Computed values

formula	space group	theory	result
tetragonal MgLaPdSi$_{2}$	I$\bar{4}$m2, tetragonal	r²SCAN	unit cell volume 193.3 Å³; number of formula units Z 2
monoclinic CdZn$_{2}$SSe$_{2}$	Cm, monoclinic	MACE-MPA-0 (machine-learned potential)	unit-cell volume 292.8 Å³; number of formula units Z 2